First-principles data

At the r2SCAN+rVV10 level, RaAuH2 (space group I4/mcm) shows a net magnetic moment of 0.00 μB/formula unit.
At the r2SCAN+rVV10 level, InSn2I5 (space group I4/mcm) shows a magnetic moment of 0.00 μB per formula unit.